Calculated properties

HSE06 run on Bi2NiIn2Ag (#22) finished: electronic density of states near the Fermi level (within about 0.4 eV) = 0.381 states/eV per atom
r2SCAN run on GaZrSc2C (#123) finished: zz component of the Sc electric-field-gradient tensor in its principal axis system = -11.2 ×10²¹ V/m², EFG asymmetry parameter η at the Sc site = 0.17, magnitude of C_Q(Sc) = 59.3 MHz, frequency of the uppermost Sc NQR line = 12.7 MHz, zz component of the Zr electric-field-gradient tensor in its principal axis system = -27.1 ×10²¹ V/m², EFG asymmetry parameter η at the Zr site = 0.00
r2SCAN+U run on V4LaCa3O12 (#6) finished: shear modulus = 101 GPa, elastic modulus (E) = 258 GPa, Poisson's ratio ν = 0.27, ρ_calc = 4.90 g/cm3, bulk modulus −V(∂P/∂V) = 191 GPa, elastic anisotropy (universal index) = 0.06
r2SCAN run on Ba5Ta4O15 (P-3m1) finished: fixed-lattice dE_VBM/dT at 300 K = 0.34 meV/K, fixed-lattice zero-point renormalisation of the valence band edge = 261 meV, fixed-lattice ΔE_VBM(300 K) = 316 meV
r2SCAN run on Hf3Ba2O8 (#12) finished: zz component of the Ba electric-field-gradient tensor in its principal axis system = -14.1 ×10²¹ V/m², EFG asymmetry parameter η at the Ba site = 0.33, magnitude of C_Q(Ba) = 80.6 MHz, frequency of the uppermost Ba NQR line = 41.0 MHz
r2SCAN with HSE06 band edges run on CdCu2GeTe2S2 (#5), Sb replacing Ge finished: photoluminescence linewidth at 300 K for recombination of a valence-band hole with the defect in charge state 0 = 0.21 eV
PBEsol on HSE06 bands + spin-orbit coupling run on ordered In0.5Al0.5Sb (#160), +1.5% biaxial strain in the (0001) plane (remark: doubtful) finished: electron mobility (directional average, 300 K) = 7720 cm²/Vs, mean electron mobility in the plane of strain at 300 K = 8258 cm²/Vs, electron drift mobility at 300 K, perpendicular to the strain plane = 6645 cm²/Vs, Tr(μ_h)/3 at T = 300 K = 314.8 cm²/Vs, ⟨μ_h⟩ in the strained plane (300 K) = 318.7 cm²/Vs, hole mobility perpendicular to the strained plane at 300 K = 307.2 cm²/Vs [measured: In0.5Al0.5Sb (alloy, F-43m): hole mobility 80 cm²/(V s) (298 K, p-type)]
rSCAN run on aluminum (Al) (#191) finished: electronic density of states near the Fermi level (within about 0.2 eV) = 0.481 states/eV per atom
r2SCAN run on Nb4CN4 (I4/m) finished: ρ_calc = 7.00 g/cm3, energy above the convex hull of competing phases = 169 meV per atom, E_coh per atom = 6.85 eV/atom, total DOS at the Fermi energy = 0.13 per eV per atom
r2SCAN+rVV10 run on HfRaSe3 (#12) finished: ΔE_hull = 0.0 meV per atom, E_coh per atom = 5.18 eV/atom, ρ_calc = 7.33 g/cm3, SOC-corrected formation energy = -1.888 eV/atom
SG4 run on SnMg2S4 (#121) finished: Debye temperature from elastic constants = 229.6 K
r2SCAN with HSE06 band edges run on Bi14O36Se5 (#5), native O interstitial, in equilibrium with the phases into which the crystal would decompose (remark: further charges may be stable) finished: defect formation enthalpy with the Fermi energy at midgap = 0.31 eV